## Ag6AsPO8 [R3]
HSE06 hybrid DFT results
remark: doubtful
volume of the unit cell (hexagonal axes, Z = 3): 690.4 Å³

## Y2Mo4O15 [P21/c]
B3LYP results
volume of the unit cell (42 atoms): 709.4 Å³
volume per atom: 16.89 Å³

## HfMgPt6 [P4/mmm]
r2SCAN meta-GGA results
volume of the unit cell (8 atoms): 124.8 Å³

## Y3Ga5O12 [Ia-3d]
PBEsol, at 300 K with vibrations, on the crystal relaxed again in that results
volume of the unit cell: 1864 Å³
number of formula units Z: 8
volume per atom: 11.65 Å³

## SSb4Se5 [Pmn21]
PBE+D3(BJ) results
volume of the unit cell: 520.5 Å³
number of formula units Z: 2

## CuN4Ti6 [R-3m]
r2SCAN meta-GGA results
volume of the unit cell (hexagonal axes): 374.2 Å³
number of formula units Z: 3

## NbPt2 [Fd-3m]
DFT-LDA results
volume of the unit cell (Z = 8): 386.3 Å³

## Ge3Sn2 [R3m]
GGA-PBEsol results
volume of the unit cell (hexagonal axes): 822.6 Å³
number of formula units Z: 6

## GaInTe3 [P63/mmc]
PET-OMAD-S (machine-learned potential) results
volume of the unit cell (10 atoms): 312.9 Å³
volume per atom: 31.29 Å³

## Ni2Sc4Zn5 [P2/m]
r2SCAN meta-GGA results
volume of the unit cell (11 atoms): 186.3 Å³

## CuGa4Pd3Sr2 [P-4m2]
r2SCAN meta-GGA results
volume of the unit cell (Z = 1): 197.3 Å³

## CdZr [P4/nmm]
r2SCAN meta-GGA results
volume of the unit cell (Z = 2): 87.24 Å³

## B1 PbS
optB86b-vdW results
volume of the unit cell (8 atoms): 211.3 Å³
volume per atom: 26.41 Å³

## Cd5MgO6 [P31m]
SevenNet-l3i5 (machine-learned potential) results
volume of the unit cell (12 atoms): 194.6 Å³

## InZn6Zr2 [P6/mmm]
r2SCAN meta-GGA results
volume of the unit cell: 155.7 Å³
number of atoms in the cell: 9

## Co3IrNbTa [R3m]
MACE-MPA-0 (machine-learned potential) results
volume of the unit cell (hexagonal axes): 244.0 Å³
number of atoms in the cell: 18
volume per atom: 13.55 Å³

## Al3As4B [P-4m2]
GGA-PBE results
volume of the unit cell: 168.2 Å³
number of atoms in the cell: 8
volume per atom: 21.03 Å³

## B2CeCo3 [P6/mmm]
r2SCAN meta-GGA results
volume of the unit cell (6 atoms): 65.88 Å³
volume per atom: 10.98 Å³

## Cr4Fe8Y [I4/mmm]
r2SCAN meta-GGA results
volume of the unit cell: 336.4 Å³
number of formula units Z: 2

## Mg5Zr3 [I4/mmm]
vdW-DF2 results
volume of the unit cell: 363.4 Å³
number of formula units Z: 2
volume per atom: 22.71 Å³

## Al4V2Y [I4/mmm]
r2SCAN meta-GGA results
volume of the unit cell: 233.8 Å³
number of formula units Z: 2
volume per atom: 16.70 Å³

## Cu7Ir [P4/mmm]
PET-OMAD-S (machine-learned potential) results
volume of the unit cell (8 atoms): 93.84 Å³
volume per atom: 11.73 Å³

## CdInSbTe [R3m]
HSE06+D3 results
volume of the unit cell (hexagonal axes): 401.6 Å³
number of formula units Z: 3

## As2GePd [R-3]
r2SCAN+rVV10 results
volume of the unit cell (hexagonal axes, Z = 9): 674.3 Å³

## As8Ga2In8NP [C2]
DFT-LDA results
volume of the unit cell: 995.6 Å³
number of formula units Z: 2
volume per atom: 24.89 Å³

## Ge5NiTm3 [R32]
GGA-PBE results
volume of the unit cell (hexagonal axes, Z = 3): 531.1 Å³
volume per atom: 19.67 Å³

## F6HgMgRb2 [Fm-3m]
WC results
volume of the unit cell: 633.9 Å³
number of formula units Z: 4

## NbO12P3Ta [R3c]
r2SCAN meta-GGA results
volume of the unit cell (hexagonal axes): 1470 Å³
number of formula units Z: 6

## Cu3Li3MgTe4 [R3m]
r2SCAN+rVV10 results
volume of the unit cell (hexagonal axes): 670.6 Å³
number of atoms in the cell: 33

## cubic BaO3V
r2SCAN+rVV10 results
volume of the unit cell: 60.40 Å³
number of formula units Z: 1

## As4In5P [R3m]
GFN1-xTB (tight binding) results
volume of the unit cell (hexagonal axes): 832.8 Å³
number of formula units Z: 3
volume per atom: 27.76 Å³

## Ir3P8Rh [P1]
HSE06 hybrid DFT results
volume of the unit cell: 179.4 Å³
number of formula units Z: 1